Computed values

According to Boltzmann equation in the hybrid HSE06, Mg₂CoTa₂O₈ (C2/c) (temperature: 300) has an average fractional linewidth Γ/ω at T = 300 K from the HSE06 phonon BTE of 1.90 % and an off-diagonal share of the lattice thermal conductivity at 300 K in an HSE06 BTE calculation of 12.94 %.
According to Boltzmann equation in the hybrid HSE06, TaVO₄ (I4₁md) has an average fractional linewidth Γ/ω at T = 300 K from the HSE06 phonon BTE of 1.64 %.